SnPbTe2 (P4/mmm, no. 123) by DFT-PBEsol -> conventional cell volume (Z = 1) 128.9 Å³
Lu3Y2GaN6 (P-6m2, no. 187) by MACE-MPA-0 (machine-learned potential) -> conventional cell volume 188.1 Å³, number of atoms in the cell 12
nickel perrhenate (P213, no. 198) by r2SCAN+U -> conventional cell volume (Z = 4) 716.8 Å³
CdHg5Se2Te4 (C2, no. 5) by r2SCAN+D3(BJ)-ATM -> conventional cell volume 789.7 Å³, number of formula units Z 2
FeCo15Ni4 (P4/mmm) by PET-OMat-S (machine-learned potential) -> conventional cell volume 217.6 Å³, number of atoms in the cell 20
KNaZnO2 (C2/c, no. 15) by DFT-r2SCAN -> conventional cell volume (Z = 4) 298.6 Å³
Ta2Nb3C2N3 (P-6m2, no. 187) by vdW-DF-cx -> conventional cell volume 109.8 Å³, number of formula units Z 1, volume per atom 10.98 Å³
copper scandium oxide (P-6m2, no. 187) by rigid-ion Morse (force field) -> conventional cell volume 44.48 Å³, number of formula units Z 1, volume per atom 11.12 Å³
CsMnBr3 (P63/mmc) by PET-OMat-S (machine-learned potential) (remark: not the ground state) -> conventional cell volume 350.3 Å³, number of atoms in the cell 10, volume per atom 35.03 Å³
Nb2NS2 (P-3m1, no. 164) by DFT (LDA) -> conventional cell volume (5 atoms) 75.75 Å³, volume per atom 15.15 Å³
Pd2Tl (Pnma, no. 62) by DFT-r2SCAN -> conventional cell volume (Z = 4) 208.4 Å³
CoAlGe (P4/nmm, no. 129) by DFT-PBEsol -> conventional cell volume 83.11 Å³, number of atoms in the cell 6, volume per atom 13.85 Å³
Zn2SnSiP4 (I-4, no. 82) by SCAN+rVV10 -> conventional cell volume (16 atoms) 326.8 Å³
ThPt5 (P6/mmm, no. 191) by PET-OMat-S (machine-learned potential) -> conventional cell volume (Z = 1) 112.5 Å³, volume per atom 18.74 Å³
W4Mo2O15F3 (P-3m1, no. 164) by DFT-PBEsol -> conventional cell volume 340.6 Å³, number of atoms in the cell 24
CaPt3Ti4O12 (Im-3, no. 204) by DFT-HSE06 -> conventional cell volume (Z = 2) 420.0 Å³
tellurium dioxide (Pmc21, no. 26) by MACE-MPA-0+D3(BJ) (machine-learned potential) (remark: doubtful: it relaxed to a cell whose proportions differ from the given one's by over 8%) -> conventional cell volume 184.2 Å³, number of formula units Z 4
Pt3Rh6Se16 (P3m1, no. 156) by r2SCAN+rVV10 -> conventional cell volume 483.5 Å³, number of formula units Z 1, volume per atom 19.34 Å³
CuMnVSe4 (I222, no. 23) by r2SCAN+rVV10 -> conventional cell volume (14 atoms) 341.3 Å³
ZrAuCuZn (F-43m, no. 216) by WC -> conventional cell volume (16 atoms) 257.5 Å³
Sc3TeI7 (P3m1, no. 156) by r2SCAN+rVV10 -> conventional cell volume 398.1 Å³, number of formula units Z 1
Sr2PdPt (Amm2) by r2SCAN+rVV10 -> conventional cell volume (Z = 2) 209.2 Å³
La2Rh2Ga (C2/c, no. 15) by DFT-r2SCAN -> conventional cell volume (Z = 4) 440.6 Å³, volume per atom 22.03 Å³
CoGa3 (P42/mnm) by rVV10 -> conventional cell volume (Z = 4) 261.0 Å³